First-principles data

Crystal  Symmetry  Theory  Calculated band gap [eV]
rhombohedral Sr3Pd7Au2  R-3m  r2SCAN  0.00